Simulation summary

Within r²SCAN+rVV10, Rb2MnVS4 (space group Fddd, no. 70) is found to have an electron mass (along a) of 1.0 m_e and an electron mass (along c) of 40 m_e.

Within r2SCAN, Ag3AsS4 (space group P-43n, no. 218) is found to have an electrons per atom (filled shells, Ag 4d) of 9.9, a band centre from the valence band top (filled shells, Ag 4d) of -3.55 eV, an electrons per atom (filled shells, As 4s) of 1.4, a band centre from the valence band top (filled shells, As 4s) of -13.80 eV, an electrons per atom (filled shells, As 4p) of 2.7 and an electrons per atom (filled shells, S 3p) of 4.7.

Within r2SCAN, YAgSeS (space group Cmm2, no. 35) (at 300 K) is found to have a cubic forces at classical thermal displacements percent of harmonic of 23, a four phonon percent of heat carrying phonons scattering of 16 and a tunnelling percent of conductivity of 12.

Within r²SCAN+SOC, the (010) La6SbTe3S2 surface (space group C2/m, no. 12) (19.6 Å film) is found to have a work function of 2.33 eV.

Y2Mo2O7 (space group I41/a, no. 88) was studied in r²SCAN+U, where its nearest neighbours (Mo–O) equals 2.00 Å and its nearest neighbours (Y–O) equals 2.23 Å.

Within r2SCAN, La-for-Ni substitution at the NiSi2/Si interface, NiSi2(001) ∥ Si(001) (1.69×10¹⁴ per cm²) (remark: another sort of site lies lower; the Fermi level reaches a band edge; a lone dopant may differ; an idealized interface; this method failed its lab check) is found to have an electron barrier of -0.04 eV and a hole barrier of 0.82 eV.

Within r²SCAN with HSE06 band edges, a hydrogen interstitial in AgCuCdSiSe4 (space group I-4, no. 82) (in the growth that favours it most) is found to have a formation energy with Fermi level at valence band top (charge +1) of 0.89 eV and a formation energy with Fermi level at valence band top (charge -1) of 2.80 eV.

Free holes in YMgCuP2 (space group P3m1, no. 156) was studied in HSE06 with spin–orbit coupling, where its Seebeck coefficient at 900 K (doping 1e+18 per cm³) equals 305 μV/K, its Seebeck coefficient at 900 K (doping 1e+19 per cm³) equals 376 μV/K, its Seebeck coefficient at 900 K (doping 1e+20 per cm³) equals 198 μV/K and its Seebeck coefficient at 900 K (doping 1e+21 per cm³) equals 80 μV/K.

Sn–Si–Zn–O glass (27.1 at.% Sn, 4.5 at.% Si, 2.7 at.% Zn and 65.8 at.% O) was studied in r²SCAN+rVV10 (remark: a learned potential made the glass), where its Cahill-Pohl minimum thermal conductivity at 300 K equals 0.93 W/(m K), its Cahill-Pohl minimum thermal conductivity at high temperature equals 1.0 W/(m K), its longitudinal speed of sound equals 5.03 km/s and its transverse speed of sound equals 2.61 km/s.

Within r2SCAN, VFe14Si (space group Cmmm, no. 65) is found to have a magnetisation of 2.08 T and a spin polarisation at Fermi level of -37 %.

Ta10TeSe3 (space group P4mm, no. 99) was studied in r²SCAN+rVV10, where its unscreened plasma energy of free electrons equals 3.37 eV, its least unscreened plasma energy over polarisations equals 1.49 eV, its lowest plasmon equals 21.48 eV, its sunlight absorbed by an opaque piece equals 47 %, its daylight through a 10 nm film equals 26 % and its width of hyperbolic range equals 0.00 eV.

Rb2WOCl5 (space group I4mm, no. 107) (+0.75% uniaxial strain along [001]) was studied in r2SCAN (remark: without LO-TO splitting), where its top optical phonon equals 969 cm-1.

Within r2SCAN, the (010) surface of Ba3Sc(CO3)F7 (space group Cmcm) (ending in Sc over 4 F and 2 Ba) is found to have a surface energy of 0.74 J/m2.

C13H11Br2N2Sb (space group Cm, no. 8) (+2% biaxial strain in the (001) plane) was studied in TASK, where its calculated smallest direct gap equals 2.542 eV.

Within optB86b-vdW, HfV2C2N (space group P3m1, no. 156) (remark: doubtful: it includes the strain energy of another functional's geometry) is found to have an energy of formation of -0.94 eV/atom.

amorphous Si76H24 at 2.129 g/cm³ was studied in r²SCAN+rVV10 (remark: a learned potential made the glass; this method failed its lab check; its conductivities tend to be low), where its Allen-Feldman thermal conductivity (600 K) equals 0.633 W/(m K).

Within HISS, Pt3Au6Zn2Hg (space group Cmm2, no. 35) is found to have a density of states within about 0.4 eV of the Fermi level of 0.232 states/eV per atom and an energy of mixing from PtAu2Zn and PtAu2Hg in the P4mm structure of 15.09 meV/atom.

Within r²SCAN shifted to the HSE06 gap with spin–orbit coupling, W3Te4Se2 (space group P-6m2, no. 187) is found to have a calculated onset above band gap of 0.78 eV, an onset of direct absorption at 10 per μm of 1.66 eV, a direct absorption at 589 nm of 22 per μm and an efficiency of an ideal solar cell 0.5 μm thick by direct absorption of 6.9 %.

LiCaBiCl6 (space group P-31c, no. 163) was studied in r²SCAN+rVV10, where its highest NQR line (Cl) equals 9.96 MHz.

Within r²SCAN+rVV10, CoFeSe2 (space group P-4m2, no. 115) is found to have an electrons per atom (filled shells, Co 3d) of 7.7, a band centre from the valence band top (filled shells, Co 3d) of -2.44 eV, an electrons per atom (filled shells, Fe 3d) of 6.5, a band centre from the valence band top (filled shells, Fe 3d) of -3.49 eV, an electrons per atom (filled shells, Se 4p) of 4.6 and a band centre from the valence band top (filled shells, Se 4p) of -3.74 eV.

SrCrSn(PO4)3 (space group R-3, no. 148) was studied in r²SCAN+U, where its mean electron mass equals 2.40 m_e.

Ca9Al4 (space group I4/m, no. 87) was studied in r2SCAN, where its elastic constant (C16) equals -3.1 GPa.

Within r2SCAN, Ba4Zn2Ga (space group R-3m, no. 166) is found to have a nearest neighbours (Ba–Ga) of 3.44 Å and a nearest neighbours (Ba–Zn) of 3.45 Å.

Pd6ZnIn5 (space group Immm, no. 71) was studied in r2SCAN, where its elastic constant (C44) equals 54.4 GPa, its elastic constant (C55) equals 18.1 GPa and its elastic constant (C66) equals 58.5 GPa.